DFT results

r2SCAN gives hexagonal YCu₃Ga₂ (#194) a wavelength (dip in reflectance) of 410 nm and a reflectance (dip in reflectance) of 39 %.
r2SCAN gives tetragonal YPd₂Sn₂ (#139) a wavelength (dip in reflectance) of 460 nm and a reflectance (dip in reflectance) of 37 %.
r2SCAN gives tetragonal TmCu₂Ge₂ (#139) a wavelength (dip in reflectance) of 510 nm and a reflectance (dip in reflectance) of 44 %.
r2SCAN gives Y2Pt2Si3 (Cmcm) a wavelength (dip in reflectance) of 520 nm and a reflectance (dip in reflectance) of 44 %.
r2SCAN predicts that hexagonal CaHg₃ (#194) has a wavelength (dip in reflectance) of 660 nm and a reflectance (dip in reflectance) of 60 %.
r2SCAN predicts that trigonal Ti₃Ir₂Zn (#164) has a wavelength (dip in reflectance) of 510 nm and a reflectance (dip in reflectance) of 44 %.
r2SCAN gives orthorhombic Y₃Sc₂Rh₃ (#63) a wavelength (dip in reflectance) of 490 nm and a reflectance (dip in reflectance) of 46 %.
r2SCAN predicts that tetragonal La₄AuZn₃ (#123) has a wavelength (dip in reflectance) of 600 nm and a reflectance (dip in reflectance) of 59 %.
r2SCAN predicts that cubic Ce₆Mg₂₃C (#225) has a wavelength (dip in reflectance) of 520 nm and a reflectance (dip in reflectance) of 61 %.
r2SCAN gives hexagonal MgZrZn₄ (#191) a wavelength (dip in reflectance) of 470 nm and a reflectance (dip in reflectance) of 43 %.
r2SCAN gives rhombohedral Mg₂Au₄ZnAl (#166) a wavelength (dip in reflectance) of 720 nm and a reflectance (dip in reflectance) of 70 %.
r2SCAN predicts that monoclinic Sc₆BiP₂Se₃ (#12) has a wavelength (dip in reflectance) of 580 nm and a reflectance (dip in reflectance) of 31 %.